Within r²SCAN-L, K₂CdGeS₄ (space group C2) (element: Cd) is found to have a change of ¹¹³Cd's shielding with volume of 9.86 ppm per % and a largest ¹¹³Cd shielding span of 129 ppm.